[DFT-LDA] CsAuZn2 (space group #166): net magnetic moment μ = 0.0 μ_B/atom
[r²SCAN] Li2BeP4O12 (space group #114): net magnetic moment μ = 0.0 μ_B/atom
[r²SCAN] ErMnSi (space group #62) (remark: 4f moments left out): net magnetic moment μ = 0.0 μ_B/atom
[r²SCAN] Ca2Ag7 (space group #63): net magnetic moment μ = 0.0 μ_B/atom